First-principles data

| crystal | symmetry | system | theory | remark | result |
|---|---|---|---|---|---|
| MoFe₂P₁₂ | No. 60 | oxygen on the phosphorus site (O_P), 8d site (0.09, 0.44, 0.36), growth conditions most favorable to the defect | r²SCAN with HSE06 band edges | - | formation energy with Fermi level in mid gap 2.01 eV |
| TiCrIrAl | No. 216 | - | DFT (r2SCAN) | - | magnetic moment 0.50 μB/atom |
| Ge₀.₄₆Te₀.₂₄As₀.₁₇Se₀.₁₃ glass | - | - | r²SCAN+rVV10 | a learned potential made the glass | harmonic heat capacity (100 K) 0.205 J/(g K); harmonic heat capacity (150 K) 0.242 J/(g K); harmonic heat capacity (200 K) 0.260 J/(g K); harmonic heat capacity (250 K) 0.269 J/(g K); harmonic heat capacity (300 K) 0.274 J/(g K); harmonic heat capacity (400 K) 0.279 J/(g K) |
| Zr₂Fe₃Ge(202̄1) | No. 194 | - | DFT (r2SCAN) | - | surface energy 2.23 J/m2 |
| MgAl₂(PO₄)₃ | No. 9 | - | DFT (r2SCAN) | - | states at the Fermi level 0.33 per eV per atom |
| Y₃PtPd₂In₃ | No. 157 | neutral yttrium monovacancy (V_Y), cell size N_atoms = 27 | r²SCAN+SOC | - | density of states within about 0.4 eV of the Fermi level 0.607 states/eV per atom |
| CsBe₂UCl₈ | No. 148 | - | hybrid DFT (HSE06) | - | calculated least direct gap 3.47 eV |
| AuGaCl₅ | No. 15 | - | r²SCAN+rVV10 | - | volume 26.4 Å³/atom |